Simulation summary

With r2SCAN, with independent particles, we obtain for Cr₄Zr₂Si₅ [Ibam] a film's extinction coefficient k at 365 nm of 2.38 and a film's refractive index n at 365 nm of 2.95. Calculations on Al₅CuRe₈ [P4/nmm] with r2SCAN, with independent particles yield a film's extinction coefficient k at 365 nm of 3.27 and a film's refractive index n at 365 nm of 4.19. Calculations on NiSc₆Te₂ [P-62m] with r2SCAN+rVV10, with independent particles yield a film's extinction coefficient k at 365 nm of 2.17 and a film's refractive index n at 365 nm of 2.42. Calculations on CrB-type YGe [Cmcm] with r2SCAN, with independent particles yield a film's extinction coefficient k at 365 nm of 2.52 and a film's refractive index n at 365 nm of 2.90. Calculations on GaPd₂Te [Pmmn] with r2SCAN+rVV10, with independent particles yield a film's extinction coefficient k at 365 nm of 2.33 and a film's refractive index n at 365 nm of 2.11. With r2SCAN with the gap of HSE06, with independent particles, we obtain for Ga4SnSb2Te [I-42m] a film's extinction coefficient k at 365 nm of 2.24 and a film's refractive index n at 365 nm of 3.56.